Crystal	Space group	Functional	Result
GaMg4Rh2Si	P-6m2	r2SCAN	first-neighbor distance r(Rh–Ga) 2.44 Å; first-neighbor distance r(Rh–Si) 2.44 Å; first-neighbor distance r(Mg–Rh) 2.84 Å; first-neighbor distance r(Mg–Si) 2.84 Å
Li6FeF8	Immm	r2SCAN+U	first-neighbor distance r(Fe–F) 2.01 Å; first-neighbor distance r(Li–F) 2.02 Å
Hf4MgN5	I4/m	r2SCAN	first-neighbor distance r(Hf–N) 2.23 Å; first-neighbor distance r(Mg–N) 2.23 Å
La3BiCu2O8	P4mm	r2SCAN	first-neighbor distance r(Cu–O) 1.99 Å; first-neighbor distance r(Bi–O) 2.31 Å; first-neighbor distance r(La–O) 2.34 Å
ZnAl	R-3m	r2SCAN	smallest zinc–zinc separation d_min 2.71 Å; first-neighbor distance r(Zn–Al) 2.76 Å
Ce2Ni12P7	P-6	r2SCAN	first-neighbor distance r(Ni–P) 2.13 Å; first-neighbor distance r(Ce–P) 2.91 Å
V12RhGa3	Pmmm	r2SCAN	smallest vanadium–vanadium separation d_min 2.28 Å; first-neighbor distance r(V–Rh) 2.63 Å; first-neighbor distance r(V–Ga) 2.64 Å
CeAg3Cl7	Cm	r2SCAN+rVV10	first-neighbor distance r(Ag–Cl) 2.59 Å; first-neighbor distance r(Ce–Cl) 2.66 Å
Gd2MgPtO6	P21/c	r2SCAN	first-neighbor distance r(Pt–O) 2.02 Å; first-neighbor distance r(Mg–O) 2.04 Å; first-neighbor distance r(Gd–O) 2.28 Å
Al3K4O12Si3	P-43n	r2SCAN	first-neighbor distance r(Si–O) 1.62 Å; first-neighbor distance r(Al–O) 1.74 Å; first-neighbor distance r(K–O) 2.75 Å
Cu6ScTi2	R-3m	r2SCAN	smallest copper–copper separation d_min 2.44 Å; smallest titanium–titanium separation d_min 2.48 Å; first-neighbor distance r(Sc–Ti) 2.74 Å
C6H8Cu2I2N2	P-1	r2SCAN+rVV10	first-neighbor distance r(N–H) 1.02 Å; first-neighbor distance r(H–C) 1.08 Å; first-neighbor distance r(N–C) 1.34 Å; smallest carbon–carbon separation d_min 1.38 Å; first-neighbor distance r(N–Cu) 2.03 Å; first-neighbor distance r(Cu–I) 2.59 Å
CaS2Sn	P21/c	r2SCAN	first-neighbor distance r(Sn–S) 2.63 Å; first-neighbor distance r(Ca–S) 2.88 Å
Y5Mg4In	P4/mmm	r2SCAN	first-neighbor distance r(Y–In) 3.27 Å; first-neighbor distance r(Y–Mg) 3.28 Å
Ba2NdO6U	C2/m	r2SCAN+U	first-neighbor distance r(U–O) 2.16 Å; first-neighbor distance r(Nd–O) 2.36 Å; first-neighbor distance r(Ba–O) 2.67 Å
HfFe2P2	I4/mmm	r2SCAN	first-neighbor distance r(Fe–P) 2.17 Å; first-neighbor distance r(Hf–P) 2.85 Å